DFT results

| crystal | symmetry | case | observed | method | remark | CBM effective mass [m_e] |
|---|---|---|---|---|---|---|
| ordered In0.125Ga0.625Al0.25P0.25As0.75 | Fmm2, orthorhombic | - | - | PBEsol | - | 0.06 |
| Hg2Zn5S7 | I-4m2, tetragonal | -3% (001) biaxial strain, out-of-plane dimension fixed | - | HSE06 | - | 0.22 |
| BaCoBr4 | I41/amd, tetragonal | - | - | r²SCAN+U+rVV10 | - | 15.00 |
| baddeleyite titanium dioxide | - | uniaxial ε_[010] = +3%, ε_⊥ = 0 | unstrained TiO2 (anatase, I41/amd): electron mass = 1 m_e (single crystal) | HSE06 | - | 1.69 |
| Zr2N2O | I4/mmm, tetragonal | - | - | PBEsol | doubtful | 0.32 |
| CaLaON | Pbcm, orthorhombic | - | - | r²SCAN | - | 0.66 |
| Ba2LuPO6 | Fm-3m, cubic | - | - | LDA | - | 0.48 |
| Cd3O2 | Cc, monoclinic | - | - | r²SCAN | - | 0.42 |
| LiZrNO | Pmmn, orthorhombic | - | - | PBEsol+U | - | 0.67 |
| USeCl | P-1 | - | - | r²SCAN+rVV10 | - | 1.50 |
| Mg2ZrSnO6 | R3, rhombohedral | - | - | WC | - | 0.46 |
| Cs3Ca2CdCl9 | P-3m1, trigonal | - | - | r²SCAN+rVV10 | - | 0.76 |
| MgFe2F6 | Pnnm, orthorhombic | - | - | r²SCAN+U | - | 1.10 |
| CaO6I2 | C2/c | - | - | r²SCAN | - | 0.77 |
| AgZnPS4 | I-4 | - | - | r²SCAN | - | 2.10 |
| Tl3CrS3 | P21/m, monoclinic | - | - | r²SCAN+rVV10 | - | 0.31 |
| CsZnP | P63/mmc, hexagonal | - | - | TASK | - | 0.40 |
| Cu2ZnF8 | P21/c, monoclinic | - | - | r²SCAN | - | 1.80 |
| LaAlS3 | P21/c, monoclinic | - | - | r²SCAN | - | 0.92 |
| HfZr2S3Se3 | Cm, monoclinic | +1.6% (001) biaxial strain, out-of-plane dimension fixed | - | r²SCAN+rVV10 | doubtful | 0.71 |
| ZnAlSbTe | R3m, rhombohedral | - | - | r²SCAN | - | 0.14 |
| BaSr2MgTe4 | P2/m, monoclinic | - | - | PBEsol | - | 0.17 |
| Mg3Se2S | Cc, monoclinic | - | - | HSE06 with spin-orbit coupling where it matters, over all directions | - | 0.23 |
| C6H5NO3 | P21/m | at 1 GPa | - | rVV10 | - | 2.13 |